First-principles data

Sc<sub>2</sub>Zr<sub>3</sub>Sn<sub>4</sub> (No. 14) | r2SCAN meta-GGA | plasma frequency ω<sub>p</sub>: 1.93 eV | v<sub>F</sub>,rms: 2.33 ×10⁵ m/s | figure of merit ρ<sub>0λ</sub>: 32.9 ×10⁻¹⁶ Ω m² | ω<sub>p</sub>,min: 1.69 eV | maximum plasma frequency: 2.17 eV | figure of merit ρλ along the optimal transport axis: 27.1 ×10⁻¹⁶ Ω m²
Sr<sub>3</sub>Mg<sub>2</sub>Ag<sub>7</sub> (No. 166) | r2SCAN meta-GGA | plasma frequency ω<sub>p</sub>: 4.29 eV | v<sub>F</sub>,rms: 5.97 ×10⁵ m/s | figure of merit ρ<sub>0λ</sub>: 18.1 ×10⁻¹⁶ Ω m² | ω<sub>p</sub>,min: 3.85 eV | maximum plasma frequency: 5.06 eV | figure of merit ρλ along the optimal transport axis: 13.0 ×10⁻¹⁶ Ω m²
MgNiGa<sub>4</sub> (No. 63) | r2SCAN meta-GGA | plasma frequency ω<sub>p</sub>: 5.99 eV | v<sub>F</sub>,rms: 8.45 ×10⁵ m/s | figure of merit ρ<sub>0λ</sub>: 12.3 ×10⁻¹⁶ Ω m² | ω<sub>p</sub>,min: 4.78 eV | maximum plasma frequency: 6.93 eV | figure of merit ρλ along the optimal transport axis: 9.91 ×10⁻¹⁶ Ω m²
Zr<sub>2</sub>Au (No. 12) | r2SCAN meta-GGA | plasma frequency ω<sub>p</sub>: 3.24 eV | v<sub>F</sub>,rms: 3.37 ×10⁵ m/s | figure of merit ρ<sub>0λ</sub>: 16.7 ×10⁻¹⁶ Ω m² | ω<sub>p</sub>,min: 2.93 eV | maximum plasma frequency: 3.58 eV | figure of merit ρλ along the optimal transport axis: 13.5 ×10⁻¹⁶ Ω m²
TiPdAu<sub>4</sub> (No. 11) | r2SCAN meta-GGA | plasma frequency ω<sub>p</sub>: 2.89 eV | v<sub>F</sub>,rms: 3.30 ×10⁵ m/s | figure of merit ρ<sub>0λ</sub>: 20.3 ×10⁻¹⁶ Ω m² | ω<sub>p</sub>,min: 2.36 eV | maximum plasma frequency: 3.44 eV | figure of merit ρλ along the optimal transport axis: 14.0 ×10⁻¹⁶ Ω m²
BaZnP<sub>2</sub> (No. 139) | r2SCAN meta-GGA | plasma frequency ω<sub>p</sub>: 3.59 eV | v<sub>F</sub>,rms: 9.21 ×10⁵ m/s | figure of merit ρ<sub>0λ</sub>: 45.0 ×10⁻¹⁶ Ω m² | ω<sub>p</sub>,min: 0.20 eV | maximum plasma frequency: 4.40 eV | figure of merit ρλ along the optimal transport axis: 30.3 ×10⁻¹⁶ Ω m²
La<sub>3</sub>ZnN (No. 221) | r²SCAN+rVV10 | plasma frequency ω<sub>p</sub>: 4.43 eV | v<sub>F</sub>,rms: 4.99 ×10⁵ m/s | figure of merit ρ<sub>0λ</sub>: 13.0 ×10⁻¹⁶ Ω m²
Y<sub>2</sub>MgIn (No. 225) | r2SCAN meta-GGA | plasma frequency ω<sub>p</sub>: 2.84 eV | v<sub>F</sub>,rms: 3.51 ×10⁵ m/s | figure of merit ρ<sub>0λ</sub>: 22.6 ×10⁻¹⁶ Ω m²
LaRhCuAl2 (P4/nmm) | r2SCAN meta-GGA | plasma frequency ω<sub>p</sub>: 3.88 eV | v<sub>F</sub>,rms: 4.59 ×10⁵ m/s | figure of merit ρ<sub>0λ</sub>: 16.6 ×10⁻¹⁶ Ω m² | ω<sub>p</sub>,min: 3.38 eV | maximum plasma frequency: 4.10 eV | figure of merit ρλ along the optimal transport axis: 14.7 ×10⁻¹⁶ Ω m²
SrPdZnSn<sub>2</sub> (No. 129) | r2SCAN meta-GGA | plasma frequency ω<sub>p</sub>: 4.86 eV | v<sub>F</sub>,rms: 7.40 ×10⁵ m/s | figure of merit ρ<sub>0λ</sub>: 16.3 ×10⁻¹⁶ Ω m² | ω<sub>p</sub>,min: 3.66 eV | maximum plasma frequency: 5.36 eV | figure of merit ρλ along the optimal transport axis: 13.3 ×10⁻¹⁶ Ω m²
Y<sub>2</sub>CuAs<sub>2</sub> (No. 194) | r2SCAN meta-GGA | plasma frequency ω<sub>p</sub>: 3.25 eV | v<sub>F</sub>,rms: 5.24 ×10⁵ m/s | figure of merit ρ<sub>0λ</sub>: 24.9 ×10⁻¹⁶ Ω m² | ω<sub>p</sub>,min: 2.49 eV | maximum plasma frequency: 3.57 eV | figure of merit ρλ along the optimal transport axis: 20.6 ×10⁻¹⁶ Ω m²
Ca<sub>2</sub>Ni<sub>2</sub>Sn<sub>3</sub> (No. 12) | r2SCAN meta-GGA | plasma frequency ω<sub>p</sub>: 4.11 eV | v<sub>F</sub>,rms: 5.48 ×10⁵ m/s | figure of merit ρ<sub>0λ</sub>: 16.9 ×10⁻¹⁶ Ω m² | ω<sub>p</sub>,min: 3.74 eV | maximum plasma frequency: 4.57 eV | figure of merit ρλ along the optimal transport axis: 13.5 ×10⁻¹⁶ Ω m²
MgPd<sub>2</sub>CuH (No. 123) | r2SCAN meta-GGA | plasma frequency ω<sub>p</sub>: 3.80 eV | v<sub>F</sub>,rms: 6.77 ×10⁵ m/s | figure of merit ρ<sub>0λ</sub>: 26.2 ×10⁻¹⁶ Ω m² | ω<sub>p</sub>,min: 3.62 eV | maximum plasma frequency: 4.14 eV | figure of merit ρλ along the optimal transport axis: 21.7 ×10⁻¹⁶ Ω m²
ScZr<sub>2</sub>Sb (No. 63) | r2SCAN meta-GGA | plasma frequency ω<sub>p</sub>: 2.62 eV | v<sub>F</sub>,rms: 2.61 ×10⁵ m/s | figure of merit ρ<sub>0λ</sub>: 20.5 ×10⁻¹⁶ Ω m² | ω<sub>p</sub>,min: 2.21 eV | maximum plasma frequency: 2.91 eV | figure of merit ρλ along the optimal transport axis: 16.7 ×10⁻¹⁶ Ω m²
WCrAl2 (P4mm) | r2SCAN meta-GGA | plasma frequency ω<sub>p</sub>: 4.06 eV | v<sub>F</sub>,rms: 4.76 ×10⁵ m/s | figure of merit ρ<sub>0λ</sub>: 14.6 ×10⁻¹⁶ Ω m² | ω<sub>p</sub>,min: 2.51 eV | maximum plasma frequency: 4.65 eV | figure of merit ρλ along the optimal transport axis: 11.3 ×10⁻¹⁶ Ω m²
CrPt<sub>9</sub>Zn<sub>2</sub> (No. 123) | r2SCAN meta-GGA | plasma frequency ω<sub>p</sub>: 3.84 eV | v<sub>F</sub>,rms: 3.15 ×10⁵ m/s | figure of merit ρ<sub>0λ</sub>: 11.5 ×10⁻¹⁶ Ω m² | ω<sub>p</sub>,min: 3.52 eV | maximum plasma frequency: 3.98 eV | figure of merit ρλ along the optimal transport axis: 10.7 ×10⁻¹⁶ Ω m²
BaPt<sub>2</sub>GaSn (No. 129) | r2SCAN meta-GGA | plasma frequency ω<sub>p</sub>: 3.75 eV | v<sub>F</sub>,rms: 4.32 ×10⁵ m/s | figure of merit ρ<sub>0λ</sub>: 16.3 ×10⁻¹⁶ Ω m² | ω<sub>p</sub>,min: 2.62 eV | maximum plasma frequency: 4.21 eV | figure of merit ρλ along the optimal transport axis: 13.0 ×10⁻¹⁶ Ω m²
CrIrBe<sub>4</sub> (No. 216) | r2SCAN meta-GGA | plasma frequency ω<sub>p</sub>: 3.84 eV | v<sub>F</sub>,rms: 6.00 ×10⁵ m/s | figure of merit ρ<sub>0λ</sub>: 20.7 ×10⁻¹⁶ Ω m² | spin polarization of the current: 100 %
CoPt<sub>4</sub> (No. 87) | r2SCAN meta-GGA | plasma frequency ω<sub>p</sub>: 4.74 eV | v<sub>F</sub>,rms: 3.83 ×10⁵ m/s | figure of merit ρ<sub>0λ</sub>: 9.56 ×10⁻¹⁶ Ω m² | ω<sub>p</sub>,min: 4.73 eV | maximum plasma frequency: 4.78 eV | figure of merit ρλ along the optimal transport axis: 8.74 ×10⁻¹⁶ Ω m²
Pd<sub>5</sub>Ge (No. 12) | r2SCAN meta-GGA | plasma frequency ω<sub>p</sub>: 5.20 eV | v<sub>F</sub>,rms: 5.30 ×10⁵ m/s | figure of merit ρ<sub>0λ</sub>: 10.3 ×10⁻¹⁶ Ω m² | ω<sub>p</sub>,min: 4.53 eV | maximum plasma frequency: 5.53 eV | figure of merit ρλ along the optimal transport axis: 8.35 ×10⁻¹⁶ Ω m²
Pd<sub>9</sub>ZnIn<sub>2</sub> (No. 123) | r2SCAN meta-GGA | plasma frequency ω<sub>p</sub>: 5.00 eV | v<sub>F</sub>,rms: 4.21 ×10⁵ m/s | figure of merit ρ<sub>0λ</sub>: 10.2 ×10⁻¹⁶ Ω m² | ω<sub>p</sub>,min: 4.88 eV | maximum plasma frequency: 5.07 eV | figure of merit ρλ along the optimal transport axis: 10.0 ×10⁻¹⁶ Ω m²
Ca2Y2Pt3 (R-3m) | r2SCAN meta-GGA | plasma frequency ω<sub>p</sub>: 3.59 eV | v<sub>F</sub>,rms: 4.23 ×10⁵ m/s | figure of merit ρ<sub>0λ</sub>: 17.3 ×10⁻¹⁶ Ω m² | ω<sub>p</sub>,min: 3.06 eV | maximum plasma frequency: 3.82 eV | figure of merit ρλ along the optimal transport axis: 15.7 ×10⁻¹⁶ Ω m²
Y<sub>2</sub>Cu<sub>3</sub>Zn<sub>2</sub> (No. 12) | r2SCAN meta-GGA | plasma frequency ω<sub>p</sub>: 4.18 eV | v<sub>F</sub>,rms: 3.99 ×10⁵ m/s | figure of merit ρ<sub>0λ</sub>: 13.1 ×10⁻¹⁶ Ω m² | ω<sub>p</sub>,min: 3.13 eV | maximum plasma frequency: 5.44 eV | figure of merit ρλ along the optimal transport axis: 8.65 ×10⁻¹⁶ Ω m²
Sr<sub>2</sub>Pt<sub>2</sub>Al (No. 15) | r2SCAN meta-GGA | plasma frequency ω<sub>p</sub>: 2.11 eV | v<sub>F</sub>,rms: 3.88 ×10⁵ m/s | figure of merit ρ<sub>0λ</sub>: 49.8 ×10⁻¹⁶ Ω m² | ω<sub>p</sub>,min: 1.66 eV | maximum plasma frequency: 2.74 eV | figure of merit ρλ along the optimal transport axis: 33.5 ×10⁻¹⁶ Ω m²
LaCe2Pd2Cu2Si4 (Immm) | r2SCAN meta-GGA | plasma frequency ω<sub>p</sub>: 2.49 eV | v<sub>F</sub>,rms: 2.41 ×10⁵ m/s | figure of merit ρ<sub>0λ</sub>: 21.7 ×10⁻¹⁶ Ω m² | ω<sub>p</sub>,min: 2.33 eV | maximum plasma frequency: 2.58 eV | figure of merit ρλ along the optimal transport axis: 19.6 ×10⁻¹⁶ Ω m²
LaAuGa (No. 62) | r2SCAN meta-GGA | plasma frequency ω<sub>p</sub>: 3.21 eV | v<sub>F</sub>,rms: 3.28 ×10⁵ m/s | figure of merit ρ<sub>0λ</sub>: 18.1 ×10⁻¹⁶ Ω m² | ω<sub>p</sub>,min: 3.03 eV | maximum plasma frequency: 3.32 eV | figure of merit ρλ along the optimal transport axis: 17.5 ×10⁻¹⁶ Ω m²
Ce<sub>2</sub>NiN<sub>2</sub> (No. 139) | r2SCAN meta-GGA | plasma frequency ω<sub>p</sub>: 1.97 eV | v<sub>F</sub>,rms: 1.79 ×10⁵ m/s | figure of merit ρ<sub>0λ</sub>: 33.5 ×10⁻¹⁶ Ω m² | ω<sub>p</sub>,min: 1.14 eV | maximum plasma frequency: 2.28 eV | figure of merit ρλ along the optimal transport axis: 28.6 ×10⁻¹⁶ Ω m²
Nb<sub>5</sub>Ga<sub>2</sub>Ge (No. 140) | r2SCAN meta-GGA | plasma frequency ω<sub>p</sub>: 3.16 eV | v<sub>F</sub>,rms: 3.94 ×10⁵ m/s | figure of merit ρ<sub>0λ</sub>: 20.1 ×10⁻¹⁶ Ω m² | ω<sub>p</sub>,min: 2.82 eV | maximum plasma frequency: 3.32 eV | figure of merit ρλ along the optimal transport axis: 17.7 ×10⁻¹⁶ Ω m²
LaAu<sub>2</sub>In<sub>2</sub> (No. 129) | r2SCAN meta-GGA | plasma frequency ω<sub>p</sub>: 4.83 eV | v<sub>F</sub>,rms: 6.26 ×10⁵ m/s | figure of merit ρ<sub>0λ</sub>: 14.3 ×10⁻¹⁶ Ω m² | ω<sub>p</sub>,min: 4.26 eV | maximum plasma frequency: 5.08 eV | figure of merit ρλ along the optimal transport axis: 12.7 ×10⁻¹⁶ Ω m²
Cu<sub>3</sub>Mn<sub>3</sub>Se<sub>8</sub> (No. 166) | r2SCAN meta-GGA | plasma frequency ω<sub>p</sub>: 2.74 eV | v<sub>F</sub>,rms: 3.07 ×10⁵ m/s | figure of merit ρ<sub>0λ</sub>: 22.2 ×10⁻¹⁶ Ω m² | ω<sub>p</sub>,min: 2.71 eV | maximum plasma frequency: 2.75 eV | figure of merit ρλ along the optimal transport axis: 21.5 ×10⁻¹⁶ Ω m²
Ti<sub>6</sub>O<sub>7</sub> (No. 2) | r²SCAN+U | plasma frequency ω<sub>p</sub>: 1.62 eV | v<sub>F</sub>,rms: 2.29 ×10⁵ m/s | figure of merit ρ<sub>0λ</sub>: 45.5 ×10⁻¹⁶ Ω m² | ω<sub>p</sub>,min: 0.67 eV | maximum plasma frequency: 2.54 eV | figure of merit ρλ along the optimal transport axis: 19.6 ×10⁻¹⁶ Ω m²
Sr<sub>2</sub>Pt<sub>4</sub>ZnIn<sub>3</sub> (No. 115) | r2SCAN meta-GGA | plasma frequency ω<sub>p</sub>: 4.65 eV | v<sub>F</sub>,rms: 6.69 ×10⁵ m/s | figure of merit ρ<sub>0λ</sub>: 15.9 ×10⁻¹⁶ Ω m² | ω<sub>p</sub>,min: 3.31 eV | maximum plasma frequency: 5.20 eV | figure of merit ρλ along the optimal transport axis: 12.7 ×10⁻¹⁶ Ω m²